tetragonal Al2Pd9Pt (P4/mmm, #123)
functional: DFT (r2SCAN)
electric field gradient V_zz at Al: -0.20 ×10²¹ V/m²
quadrupole asymmetry parameter for aluminum: 0.00
magnitude of e²qQ/h at the Al site: 0.709 MHz
frequency of the uppermost Al NQR line: 0.213 MHz

C7H6FNO4 (C2/c)
functional: r²SCAN+rVV10
2p orbital population per N atom (occupied states): 3.6
centre of gravity of the occupied N 2p states with respect to the top of the valence band: -6.17 eV
2p orbital population per F atom (occupied states): 5.7
centre of gravity of the occupied F 2p states with respect to the top of the valence band: -2.11 eV

TiSi2O6 (C2/c), N on O's site, site 8f at 0.12 0.07 0.63
functional: r²SCAN with HSE06 band edges
remark: further charges may be stable
ZPL position for electron capture by a center of charge 0: 2.80 eV

RbMoO(PO4)Cl (P4/nmm)
functional: r²SCAN+U and HSE06
wavenumber of the highest-lying longitudinal polar phonon: 1170 cm⁻¹

monoclinic AsBaSe3 (P2_1/c, #14), at 300 kelvin
functional: r²SCAN+rVV10
a-axis lattice thermal conductivity: 0.85 W/(m·K)
lattice thermal conductivity along [010]: 0.80 W/(m·K)
LTC along the c-axis: 1.1 W/(m·K)

β-silver aluminium oxide, Cl(O) defect, 4a site at x = 0.12, y = 0.17, z = 0.44, in equilibrium with the competing phases the host would decompose into
functional: r²SCAN with HSE06 band edges
formation energy with the Fermi level at midgap: 2.52 eV

monoclinic K3O6Sr2Tc (C2/m, #12)
functional: DFT (r2SCAN)
net magnetization: 0.0 Bohr magnetons per atom

monoclinic CsO3PbY (P2_1/m, #11)
functional: r²SCAN+rVV10
nearest-neighbour bond length d(Pb–O): 2.19 Å
nearest-neighbour bond length d(Y–O): 2.26 Å
nearest-neighbour bond length d(Cs–O): 2.98 Å